{"formula": "LaP(100) with an AlInAs2(100) [zincblende (110)] overlayer", "xc": "r2SCAN+rVV10 with HSE06 band edges", "valence offset (film less substrate) [eV]": -0.95, "conduction offset (film less substrate) [eV]": 0.37}
{"formula": "SrN2O6(110) with an YPtSb(110) overlayer", "xc": "r2SCAN+rVV10 with HSE06 band edges", "valence offset (film less substrate) [eV]": 5.26, "conduction offset (film less substrate) [eV]": 0.125}
{"formula": "P-3m1 MgI2(0001) on P63/mmc BN(0001)", "xc": "r2SCAN+rVV10 with HSE06 band edges", "valence offset (film less substrate) [eV]": -0.0583, "conduction offset (film less substrate) [eV]": -1.44}
{"formula": "cubic CdSe(100) with an InP(100) overlayer, lattice match 4", "xc": "r2SCAN+rVV10", "valence offset (film less substrate) [eV]": 0.05}
{"formula": "tetragonal ZrO2(100) with a SrGd2O4(001) overlayer", "xc": "r2SCAN+rVV10 with HSE06 band edges", "remark": "4f levels left out", "valence offset (film less substrate) [eV]": 1.31, "conduction offset (film less substrate) [eV]": 0.71}
{"formula": "Bi4Ge3O12(110) with a CuBS2(101) overlayer", "xc": "r2SCAN+rVV10 with HSE06 band edges", "valence offset (film less substrate) [eV]": 1.51}
{"formula": "RhF3(10-14) with a KBr(100) overlayer", "xc": "r2SCAN+rVV10 with HSE06 band edges", "valence offset (film less substrate) [eV]": -0.629, "conduction offset (film less substrate) [eV]": 1.68}
{"formula": "KBiS2(10-11) with a NaLuS2(10-14) overlayer", "xc": "r2SCAN+rVV10 with HSE06 band edges", "valence offset (film less substrate) [eV]": -0.319, "conduction offset (film less substrate) [eV]": 1.24}
{"formula": "F-43m AlP(110) on I-42d ZnSnP2(110), fit 4", "xc": "HSE", "remark": "this method missed its lab check", "valence offset (film less substrate) [eV]": -0.82, "conduction offset (film less substrate) [eV]": -0.28}
{"formula": "cubic CdSe(110) with an InAs(110) overlayer, lattice match 2", "xc": "HSE", "remark": "this method missed its lab check", "valence offset (film less substrate) [eV]": 0.92, "conduction offset (film less substrate) [eV]": -0.19}
{"formula": "rhombohedral Al2O3(11-23) with an InF3(10-14) overlayer", "xc": "r2SCAN+rVV10 with HSE06 band edges", "valence offset (film less substrate) [eV]": -3.27, "conduction offset (film less substrate) [eV]": -5.03}
{"formula": "MoSe2(0001) with a ZrSiO4(100) overlayer", "xc": "r2SCAN+rVV10 with HSE06 band edges", "valence offset (film less substrate) [eV]": -3.55, "conduction offset (film less substrate) [eV]": 1.54}